DFT results

formula	space group	theory	result
BaMg2Hf2O7	I4/mmm	r²SCAN	isochoric heat capacity (50 K) 38 J/(mol K); isochoric heat capacity (100 K) 103 J/(mol K); isochoric heat capacity (200 K) 193 J/(mol K); isochoric heat capacity (298 K) 238 J/(mol K); isochoric heat capacity (600 K) 281 J/(mol K); isochoric heat capacity (1000 K) 293 J/(mol K)
Ti4MoGe3	I4/mcm	r²SCAN	energy above hull 0.0 meV/atom; cohesive energy 5.16 eV/atom; states at Fermi level 0.50 per eV per atom; unenhanced Sommerfeld coefficient 9.52 mJ/(mol K²); density 6.69 g/cm³
MgPd3Au12	P4/mmm	r²SCAN	energy above hull 16 meV/atom; cohesive energy 3.61 eV/atom; states at Fermi level 0.32 per eV per atom; unenhanced Sommerfeld coefficient 11.8 mJ/(mol K²); density 16.59 g/cm³; formation energy with spin-orbit coupling -0.174 eV/atom
Nb3Rh3Pd2	Immm	r²SCAN	energy above hull 51 meV/atom; cohesive energy 5.91 eV/atom; states at Fermi level 0.69 per eV per atom; unenhanced Sommerfeld coefficient 13.04 mJ/(mol K²); density 10.82 g/cm³